Simulation summary

Crystal; Space group; Method; Remark; ΔEf [eV atom⁻¹]; expt.
SrTeO3; P21/c; r2SCAN; -; -2.11; -
Rb2AlH5; P4/mmm; r2SCAN; -; -0.31; -
Na2HgSnS3Te; Cm; HSE06; doubtful: it includes the strain energy of another functional's geometry; -0.65; -
Nb4FeP; P4/nbm; r2SCAN; -; -0.51; -
MnSi2; P4/mmm; r2SCAN; -; -0.19; -
Mg3As2O8; Cmce; PBEsol; -; -2.10; Mg3As2O8 (phase not stated): formation enthalpy -3092.8 kJ/mol (298 K)
RbCoTiTe3; P21/m; r²SCAN+rVV10; -; -0.75; -
MgInO2; I4/mmm; r2SCAN; -; -2.22; -
Rb2LuScS4; P-3m1; PET-MAD-S 1.6 (machine-learned potential); -; -2.09; -
BaIr4Si4; I4/m; PBEsol; -; -0.77; -
Cu2SnSe2Te; Imm2; HSE06; doubtful: it includes the strain energy of another functional's geometry; -0.34; -
Li13Zn11N12; P1; r2SCAN; -; -0.37; -
Ti3Ru3Si2Ge; P-6; MACE-MPA-0 (machine-learned potential); doubtful: it relaxed to a cell whose proportions differ from the given one's by over 8%; -0.81; -
Mg2CoZn2Cu; C2/m; PBEsol; -; -0.14; -
AgNiF6; P21/c; r²SCAN+U; -; -1.48; -
In4SbN3; Pm-3m; SCAN+rVV10; -; 0.76; -
Cd31GeSe24S8; Cm; HSEsol; -; -0.70; -
ordered PtGe0.5Si0.5; P4/nmm; mBEEF; -; -0.56; -
SrMgCuZn; R3m; BEEF-vdW; -; -0.15; -
YVCo2Sb2; Pmn21; r2SCAN; -; -0.47; -
rutile MnF2; -; r2SCAN; -; -2.91; formation enthalpy -189 kcal/mol, or -2.73 eV/atom (single crystal, 298 K)
Pd7In3; C2/m; r2SCAN; -; -0.54; -
SrBe2PAs; I4mm; LDA; -; -0.70; -
Ta3Fe20B6; Fm-3m; r2SCAN; -; -0.18; -